Calculated properties

AuBiOSe in R3m, No. 160 by DFT-PBEsol => conventional cell volume (hexagonal axes, 12 atoms) 229.1 Å³
In2SnGeTe6 in P31m, No. 157 by optB88-vdW => cell volume V 339.6 Å³, number of formula units Z 1
ZrP2S6 in C2/m by r2SCAN+rVV10 => unit cell volume 443.0 Å³, number of formula units Z 2, volume per atom 24.61 Å³
CrFeNi2P2 in P-62m by DFT-PBE => cell volume V 203.2 Å³, number of formula units Z 3
Zn2CdHgSe4 in P-42m by PET-OMAD-S+D3(BJ) (machine-learned potential) => volume of the conventional unit cell 195.5 Å³, number of formula units Z 1
MoNi3 in R-3m, No. 166 by DFT-HSE06 => unit cell volume (hexagonal axes) 148.5 Å³, number of atoms in the cell 12
Pt4GeSi in P-6m2 by DFT-PBE => unit cell volume 93.63 Å³, number of atoms in the cell 6, volume per atom 15.61 Å³
SiSb4Se7 in P-3m1 by r2SCAN+rVV10 => cell volume V (12 atoms) 311.9 Å³, volume per atom 25.99 Å³
LaCrB4 in Cmmm, No. 65 by DFT-r2SCAN => volume of the conventional unit cell (Z = 4) 263.1 Å³
Zn2PCl in P-4m2, No. 115 by r2SCAN+rVV10 => unit cell volume 85.24 Å³, number of atoms in the cell 4, volume per atom 21.31 Å³
kesterite Ag2ZnSnTe4 by DFT-r2SCAN => unit cell volume (16 atoms) 515.0 Å³
In3Ga2AsBi4 in Imm2, No. 44 by DFT-PBEsol => volume of the conventional unit cell 667.8 Å³, number of atoms in the cell 20